Computed values

Within DFT (r2SCAN), Sc2Ga2Al3 (space group C2/m) is found to have a ΔEf of -0.49 eV atom⁻¹.
intermetallic IrCo₅Al₂ (space group Amm2) was studied in DFT (PBEsol), where its ΔEf equals -0.22 eV atom⁻¹.
Au5Sb (space group C2/m) was studied in DFT (r2SCAN), where its ΔEf equals 0.08 eV atom⁻¹.
Within DFT (r2SCAN), SmRhH6 (space group R-3m) is found to have a ΔEf of -0.48 eV atom⁻¹.